| Crystal | Space group | Case | Theory | Remark | Result |
|---|---|---|---|---|---|
| inverse Heusler Mn2RuSn | F-43m | Ga substituting for Sn, 1 in 8 | PBEsol+DMFT | - | largest screened d-shell local moment in the paramagnetic phase 3.728 μB; largest instantaneous d-electron local moment 3.859 μB |
| Ca2Co4Ge3P | P4mm | Ni substituting for Co (next to 2 Ge and 2 P), 25% Ni | PBEsol+DMFT | - | largest screened d-shell local moment in the paramagnetic phase 0.375 μB; largest instantaneous d-electron local moment 1.401 μB |
| trigonal Nb₃Fe₇CoAl | P3m1 | Al_Fe× defect (next to 6 Fe), supercell of 36 atoms | PBEsol+DMFT | not the ground state | largest screened d-shell local moment in the paramagnetic phase 1.043 μB; largest instantaneous d-electron local moment 2.054 μB |
| NiCuAs | F-43m | - | PBEsol+DMFT | - | largest screened d-shell local moment in the paramagnetic phase 0.069 μB; largest instantaneous d-electron local moment 0.979 μB; mass enhancement factor 1.190 |
| monoclinic Sr₂Mo₂CP₂ | C2/m | - | PBEsol+DMFT | - | largest screened d-shell local moment in the paramagnetic phase 0.271 μB; largest instantaneous d-electron local moment 1.756 μB; mass enhancement factor 1.202 |
| monoclinic TaNbVWTe₈ | Cm | (100)-plane biaxial strain: +3% | PBEsol+DMFT | - | largest screened d-shell local moment in the paramagnetic phase 1.231 μB; largest instantaneous d-electron local moment 2.196 μB; mass enhancement factor 1.678 |
| monoclinic Pd₂Ni (100) | C2/m | 9.8 Å slab | PBEsol+DMFT | - | largest screened d-shell local moment in the paramagnetic phase 0.864 μB; largest instantaneous d-electron local moment 1.063 μB |
| orthorhombic ZrVC | Cmmm | - | PBEsol+DMFT | - | largest screened d-shell local moment in the paramagnetic phase 0.222 μB; largest instantaneous d-electron local moment 1.839 μB; mass enhancement factor 1.200 |
| tetragonal MnInGe | I4mm | with the lattice vectors of MnAlGe | PBEsol+DMFT | - | largest screened d-shell local moment in the paramagnetic phase 0.211 μB; largest instantaneous d-electron local moment 1.850 μB |
| SrMnSi | - | (100) film, about 10 Å thick (on the ordered crystal's own axes) | PBEsol+DMFT | - | largest screened d-shell local moment in the paramagnetic phase 2.520 μB; largest instantaneous d-electron local moment 2.898 μB |
| Mn7Pd | Im-3m | - | PBEsol+DMFT | - | largest screened d-shell local moment in the paramagnetic phase 3.741 μB; largest instantaneous d-electron local moment 3.850 μB |
| cubic Co₃Si | Pm3̄m | (111)-plane biaxial strain: -0.75% | PBEsol+DMFT | - | largest screened d-shell local moment in the paramagnetic phase 0.450 μB; largest instantaneous d-electron local moment 1.488 μB; mass enhancement factor 1.789 |
| Fe7Co5Ni2 | P4/mmm | Al substituting for Co (site 2 of 3), 20% Al | PBEsol+DMFT | - | largest screened d-shell local moment in the paramagnetic phase 2.627 μB; largest instantaneous d-electron local moment 2.810 μB |
| tetragonal Zr₂NiSi₂ | P4/mbm | - | PBEsol+DMFT | - | largest screened d-shell local moment in the paramagnetic phase 0.043 μB; largest instantaneous d-electron local moment 1.023 μB; mass enhancement factor 1.097 |
| CaPd4O8 | R-3m | -3% biaxial strain in the (0001) plane | PBEsol+DMFT | - | largest screened d-shell local moment in the paramagnetic phase 1.576 μB; largest instantaneous d-electron local moment 1.682 μB |
| Co2B | I4/mcm | Mg substituting for Co, 1 in 16 | PBEsol+DMFT | - | largest screened d-shell local moment in the paramagnetic phase 0.501 μB; largest instantaneous d-electron local moment 1.505 μB |
| orthorhombic Ru₅Al₂In | Cmmm | with the lattice vectors of Ni₅Al₂In | PBEsol+DMFT | - | largest screened d-shell local moment in the paramagnetic phase 0.310 μB; largest instantaneous d-electron local moment 1.575 μB; mass enhancement factor 1.262 |
| tetragonal MnAg₃Se₄ | I4̄2m | - | PBEsol+DMFT | - | largest screened d-shell local moment in the paramagnetic phase 3.156 μB; largest instantaneous d-electron local moment 3.460 μB |
| hexagonal Hf₃Pd₂Al₃ | P6̄2m | - | PBEsol+DMFT | - | largest screened d-shell local moment in the paramagnetic phase 0.019 μB; largest instantaneous d-electron local moment 0.845 μB; mass enhancement factor 1.006 |
| tetragonal Sr₃HfFe₂O₉ | P4/mmm | - | PBEsol+DMFT | - | largest screened d-shell local moment in the paramagnetic phase 3.779 μB; largest instantaneous d-electron local moment 3.937 μB |
| Y3Rh2Au3 | P-62m | - | PBEsol+DMFT | - | largest screened d-shell local moment in the paramagnetic phase 0.022 μB; largest instantaneous d-electron local moment 1.146 μB; mass enhancement factor 1.032 |
| orthorhombic Fe₅MnNi₆ | Immm | - | PBEsol+DMFT | - | largest screened d-shell local moment in the paramagnetic phase 3.008 μB; largest instantaneous d-electron local moment 3.315 μB |
| cubic MnRhCoSi | F4̄3m | - | PBEsol+DMFT | - | largest screened d-shell local moment in the paramagnetic phase 3.585 μB; largest instantaneous d-electron local moment 3.734 μB |
| orthorhombic ordered TaMo₀.₅W₀.₅S₄ | Pmm2 | - | PBEsol+DMFT | - | largest screened d-shell local moment in the paramagnetic phase 0.127 μB; largest instantaneous d-electron local moment 1.746 μB; mass enhancement factor 1.032 |
| orthorhombic TaMn₅ | Cmmm | - | PBEsol+DMFT | - | largest screened d-shell local moment in the paramagnetic phase 1.638 μB; largest instantaneous d-electron local moment 2.516 μB; mass enhancement factor 2.611 |
| monoclinic HfZr₂Cr₂N₅ (001) | C2/m | 9.8 Å slab | PBEsol+DMFT | - | largest screened d-shell local moment in the paramagnetic phase 3.324 μB; largest instantaneous d-electron local moment 3.555 μB |
| orthorhombic Sb₂S₃ | - | Cr_Sb defect (3-fold site), 1/16 substitution | PBEsol+DMFT | - | largest screened d-shell local moment in the paramagnetic phase 3.132 μB; largest instantaneous d-electron local moment 3.323 μB |
| orthorhombic Ni₃S | Cmcm | with the lattice vectors of Pd₃S | PBEsol+DMFT | - | largest screened d-shell local moment in the paramagnetic phase 0.718 μB; largest instantaneous d-electron local moment 1.040 μB; mass enhancement factor 4.835 |
| tetragonal AgCu₂InS₄ | I4̄2m | - | PBEsol+DMFT | - | largest screened d-shell local moment in the paramagnetic phase 0.032 μB; largest instantaneous d-electron local moment 0.460 μB; mass enhancement factor 1.014 |
| tetragonal Fe₆InSb | P4/mmm | (001)-plane biaxial strain: +2.4% | PBEsol+DMFT | - | largest screened d-shell local moment in the paramagnetic phase 2.153 μB; largest instantaneous d-electron local moment 2.505 μB |
| Ta4NbSe4 | I4/m | - | PBEsol+DMFT | - | largest screened d-shell local moment in the paramagnetic phase 0.063 μB; largest instantaneous d-electron local moment 1.601 μB; mass enhancement factor 1.008 |
| orthorhombic Ni₃Co₃Ga₂ | Pmmm | - | PBEsol+DMFT | - | largest screened d-shell local moment in the paramagnetic phase 0.915 μB; largest instantaneous d-electron local moment 1.609 μB; mass enhancement factor 2.262 |